Calculated properties

r²SCAN+rVV10 with HSE06 band edges gives 1L-In2Se3-oct/1L-TeO2 (remark: this method failed a lab check: barrier for holes) a valence band step from In2Se3-oct to TeO2 of 0.269 eV. r2SCAN gives a neutral Pt vacancy in PtNi4 (I4/m) (30-atom cell) an electronic DOS in a window of about ±0.4 eV centered on the Fermi energy of 1.057 states/eV per atom, a spin polarization around the Fermi energy of -70.44 %, a total magnetic moment per cell of 20.51 μB and a highest spin moment of any atom of 0.885 μB. r²SCAN+U+rVV10 gives MoBr3 (P6_3/mcm, hexagonal) a maximum local spin magnetic moment μ_spin within a sphere of 2.25 μB, an average spin splitting within 1 eV below the valence band maximum of 0.022 eV, a splitting between spin-up and spin-down bands averaged over the bottom 1 eV of empty states of 0.050 eV and an energy of the lowest competing magnetic order relative to the lowest altermagnetic order of 0.5 meV per magnetic atom. r2SCAN gives FeBi2 (I4/mcm) a Fe–Fe nearest-neighbor distance of 2.78 angstrom and a closest Fe–Bi contact distance of 3.02 angstrom. r2SCAN gives AgRu2Sc8 (Imm2, orthorhombic) an unscreened Drude plasma energy of 1.78 eV, a smallest principal value of unscreened ħω_p of 1.25 eV, an energy of the lowest-lying plasmon of 12.32 eV, a solar absorptivity of the opaque material of 48 %, a luminous transmittance of a 10 nm thick film of 24 % and a spectral extent of optical hyperbolicity of 0.00 eV. r²SCAN+rVV10 gives C18H14F6N2 (P2_1/c, monoclinic) a ΔE_hull of 297 meV/atom, an atomization energy per atom of 5.02 eV atom⁻¹ and a D_calc of 1.59 g/cm^3. r2SCAN gives NaGeSbO5 (C2/c) a CBM effective mass of 0.38 m_e. r²SCAN+rVV10 predicts that YLiRb2At6 (Fm-3m, cubic) has a principal EFG component Vzz at the Rb site of 0.00 ×10²¹ V/m², a principal EFG component Vzz at the Li site of 0.00 ×10²¹ V/m², a principal EFG component Vzz at the Y site of 0.00 ×10²¹ V/m², a principal EFG component Vzz at the At site of 35.1 ×10²¹ V/m² and an electric field gradient asymmetry η at the astatine nucleus of 0.00. r2SCAN gives Y5AlSn2 (I4/mcm) a volume of 28.5 Å^3/atom. r²SCAN+rVV10 with HSE06 band edges gives 1L-MoTeS/1L-WSi2N4 (remark: this method failed a lab check: barrier for holes) a valence band step from MoTeS to WSi2N4 of 0.581 eV. r²SCAN+rVV10 with HSE06 band edges gives magnesium incorporated on the lithium sublattice (Mg_{Li}) in YCaLiBr6 (P-31c, trigonal) (Δμ at the growth limit of lowest defect ΔHf) (remark: further charges may be stable) a ΔHf (EF = E_VBM + Eg/2) of -0.80 eV. r²SCAN with spin–orbit coupling predicts that holes in Sr2BN2F (Pnma, orthorhombic) has a Seebeck coefficient S at T = 900 K and doping concentration 1e+18 cm⁻³ of 689 uV/K, a Seebeck coefficient S at T = 900 K and doping concentration 1e+19 cm⁻³ of 491 uV/K, a Seebeck coefficient S at T = 900 K and doping concentration 1e+20 cm⁻³ of 295 uV/K and a Seebeck coefficient S at T = 900 K and doping concentration 1e+21 cm⁻³ of 120 uV/K.